Calculated properties

PBEsol gives YPt4Ge12 [Im-3] a density of 9.10 g/cm³ and a states at Fermi level of 0.51 per eV per atom.